DFT results

Crystal; Symmetry; Functional; Result
LaIr2Al3; C2/m; r2SCAN meta-GGA; "interband part of Im ε(ω) at a photon energy of 0.5 eV 82; interband part of Im ε(ω) at a photon energy of 0.75 eV 57; interband part of Im ε(ω) at a photon energy of 1 eV 47; interband part of Im ε(ω) at a photon energy of 1.25 eV 34; interband part of Im ε(ω) at a photon energy of 1.5 eV 26; interband part of Im ε(ω) at a photon energy of 2 eV 16"
Ga3GeIr4Y2; P-4m2, No. 115; r2SCAN meta-GGA; "interband part of Im ε(ω) at a photon energy of 3 eV 13; interband part of Im ε(ω) at a photon energy of 5 eV 7.1"